Simulation summary

r2SCAN with HSE06 band edges gives a Pb vacancy in PbZrO₄ (#88) a donor level (0/+1) above Ev of 1.77 eV, a donor level (0/+1) below Ec of 1.20 eV, an acceptor level (-1/0) above Ev of 1.85 eV and an acceptor level (-1/0) below Ec of 1.12 eV.
r2SCAN with HSE06 band edges gives N substituting for O in ordered Hg₀.₅Cd₀.₅O (#12) (remark: The perfect crystal gains by a distortion that a defect or a carrier set off in another calculation, so it is probably unstable at 0 K, and these numbers are for the undistorted form) an acceptor level (-1/0) above Ev of 1.62 eV and an acceptor level (-1/0) below Ec of 0.31 eV.